AlHf8 in I4/mmm was studied in r²SCAN, where its worst-axis ρ_0λ equals 18.3 ×10⁻¹⁶ Ω m².
Within r²SCAN, Al5Yb7Ge8 in C2/m is found to have a worst-axis ρ_0λ of 96.1 ×10⁻¹⁶ Ω m².
Hf2PS2 in R-3m was studied in r2SCAN+rVV10, where its worst-axis ρ_0λ equals 279 ×10⁻¹⁶ Ω m².
Ba6IrPdAg2 in R3 was studied in r²SCAN, where its worst-axis ρ_0λ equals 40.5 ×10⁻¹⁶ Ω m².
Sc6Sb2Te3Se in C2/m was studied in r²SCAN, where its worst-axis ρ_0λ equals 40.1 ×10⁻¹⁶ Ω m².
Within r²SCAN, Al5IrZr in P4/mmm is found to have a worst-axis ρ_0λ of 20.1 ×10⁻¹⁶ Ω m².
Within r²SCAN, HoB4 in P4/mbm is found to have a worst-axis ρ_0λ of 40.0 ×10⁻¹⁶ Ω m².
Within r²SCAN, Sr3Pt4In2 in C2/m is found to have a worst-axis ρ_0λ of 47.0 ×10⁻¹⁶ Ω m².